Simulation summary

r2SCAN meta-GGA gives Y11Mg9Ag4 (#65) a net magnetic moment μ of 0.00 Bohr magnetons per atom.
r2SCAN meta-GGA predicts that Ti4FeCo (#123) has a net magnetic moment μ of 0.19 Bohr magnetons per atom.